DFT results

Zr2Pt2GaSb in #122
functional: r2SCAN
maximum squared thickness-shear coupling factor: 0.3 %
maximum clamped-film piezoelectric constant e31,f: 0.22 C/m²
maximum harvesting FOM (e31,f)²/(ε_0ε_r): 0.27 GPa

CaFe2Si4O12 in C2
functional: r2SCAN+U and HSE06
maximum squared thickness-shear coupling factor: 6.5 %
maximum clamped-film piezoelectric constant e31,f: 0.59 C/m²
maximum harvesting FOM (e31,f)²/(ε_0ε_r): 3.9 GPa

ZnGaAsS in #160
functional: r2SCAN
maximum squared thickness-shear coupling factor: 0.2 %
maximum clamped-film piezoelectric constant e31,f: 0.12 C/m²
maximum harvesting FOM (e31,f)²/(ε_0ε_r): 0.1 GPa

Ag2Ga2TeS3 in #5
functional: r2SCAN
maximum squared thickness-shear coupling factor: 3.6 %
maximum clamped-film piezoelectric constant e31,f: 0.35 C/m²
maximum harvesting FOM (e31,f)²/(ε_0ε_r): 1.3 GPa

ordered Mg0.5Cd0.5S in #8
functional: r2SCAN
maximum squared thickness-shear coupling factor: 4.8 %
maximum clamped-film piezoelectric constant e31,f: 0.34 C/m²
maximum harvesting FOM (e31,f)²/(ε_0ε_r): 1.7 GPa

Gd3MnAlS7 in #173
functional: r2SCAN and HSE06
maximum squared thickness-shear coupling factor: 5.3 %
maximum clamped-film piezoelectric constant e31,f: 0.51 C/m²
maximum harvesting FOM (e31,f)²/(ε_0ε_r): 1.8 GPa

Ag2BeSnS4 in I-42m
functional: r2SCAN
maximum squared thickness-shear coupling factor: 1.6 %
maximum clamped-film piezoelectric constant e31,f: 0.23 C/m²
maximum harvesting FOM (e31,f)²/(ε_0ε_r): 0.62 GPa

Ca2BiSbO6 in #146
functional: r2SCAN
maximum squared thickness-shear coupling factor: 12.0 %
maximum clamped-film piezoelectric constant e31,f: 1.31 C/m²
maximum harvesting FOM (e31,f)²/(ε_0ε_r): 7.5 GPa

Cu4CdZnSn2S8 in P-42m
functional: r2SCAN
maximum squared thickness-shear coupling factor: 1.7 %
maximum clamped-film piezoelectric constant e31,f: 0.27 C/m²
maximum harvesting FOM (e31,f)²/(ε_0ε_r): 0.7 GPa

ordered SnTe0.25S0.75 in #6
functional: r2SCAN+rVV10 and r2SCAN
maximum squared thickness-shear coupling factor: 6.9 %
maximum clamped-film piezoelectric constant e31,f: 0.73 C/m²
maximum harvesting FOM (e31,f)²/(ε_0ε_r): 1.9 GPa

monoclinic Cu2GeS3 in Cc
functional: r2SCAN
maximum squared thickness-shear coupling factor: 0.2 %
maximum clamped-film piezoelectric constant e31,f: 0.09 C/m²
maximum harvesting FOM (e31,f)²/(ε_0ε_r): 0.1 GPa

Cr2ZrO8 in Pmn21
functional: r2SCAN
maximum squared thickness-shear coupling factor: 1.1 %
maximum clamped-film piezoelectric constant e31,f: 0.23 C/m²
maximum harvesting FOM (e31,f)²/(ε_0ε_r): 0.45 GPa

MgCr2O6 in #38
functional: r2SCAN+U and HSE06
maximum squared thickness-shear coupling factor: 5.0 %
maximum clamped-film piezoelectric constant e31,f: 0.38 C/m²
maximum harvesting FOM (e31,f)²/(ε_0ε_r): 3.5 GPa